Computed values

When Cr$_2$Pt$_3$ in I4/mmm is calculated with DFT-HSE06 (remark: doubtful: it relaxed to a cell whose proportions differ from the given one's by over 8%), the formation energy is -0.30 eV/atom.
We ran DFT-r2SCAN on YFe3 in R-3m and found that its shear modulus is 55 GPa and its Young's modulus is 142 GPa.
When Cu$_2$FeF$_9$ in P$\bar{3}$m1 is calculated with r²SCAN+U, the formation energy is -1.90 eV/atom.
We ran r²SCAN+D3(BJ) on As substituting for C in Y2CSe in P63/mmc (1 in 8) and found that its theoretical gap between filled and empty levels is 0.000 eV.
When MnRh$_{14}$Pt in P4/mmm is calculated with DFT-r2SCAN, the sizes of spin moments (with spin-orbit coupling, Mn) is 3.82 μB.
We ran WC on Ca$_4$S$_3$Se in P4/mmm (P = 0.5 GPa) and found that its volume is 23.0 Å³/atom.
When MgPd$_5$In$_2$ in I4/mmm is calculated with DFT-r2SCAN, the states at the Fermi level per eV per atom of its element (Pd 4d) is 0.23, the states at the Fermi level per eV per atom of its element (In 5s) is 0.072 and the states at the Fermi level per eV per atom of its element (In 5p) is 0.34.
When In$_3$GaSb$_4$ in I$\bar{4}$2m is calculated with r²SCAN+rVV10, the bulk over shear modulus is 1.93, the longitudinal sound speed is 3.79 km/s, the transverse sound speed is 2.10 km/s, the mean sound speed is 2.33 km/s, the Debye temperature is 217 K and the minimum lattice thermal conductivity is 0.43 W/(m K).
We ran DFT-r2SCAN on chalcopyrite NaPN$_2$ (remark: signs depend on the cell's orientation) and found that its Pockels coefficient (r41) is -1.14 pm/V and its Pockels coefficient (r63) is -0.44 pm/V.
We ran r²SCAN+rVV10 on La$_6$IrSe$_5$ in C2/m and found that its elastic constant (C44) is 35.7 GPa.
When Yb$_3$Zn$_{11}$ in Immm is calculated with DFT-r2SCAN, the mean Bader charge (Yb) is 1.36 e and the mean Bader charge (Zn) is -0.37 e.
When C10H6Cl6N2Zn in P-4b2 is calculated with r²SCAN+rVV10 (remark: without LO-TO splitting), the highest zone-center phonon is 3205 cm-1.